Computed values

Formula	Symmetry	Functional	Volume [Å³ per atom]
CaY₃Pt₄Cd₂	C2	PET-OMAD-S (machine-learned potential)	21.2